First-principles data

Task: estimate the r2SCAN+rVV10 result for amorphous Al42Hf36Y22 oxide (remark: a learned potential made the glass).
Answer: κ_min (Cahill-Pohl, 300 K) 1.0 W/mK, Cahill–Pohl κ_min in the high-temperature limit 1.2 W/mK, P-wave velocity V_P 5.42 km/s and transverse acoustic velocity 2.92 km/s

Task: estimate the r2SCAN+rVV10 result for Sb₁₇Se₇₃S₁₀ glass (at.%) (remark: a learned potential made the glass; its conductivities tend to be high).
Answer: κ_min (Cahill-Pohl, 300 K) 0.24 W/mK, Cahill–Pohl κ_min in the high-temperature limit 0.25 W/mK, P-wave velocity V_P 2.09 km/s and transverse acoustic velocity 1.11 km/s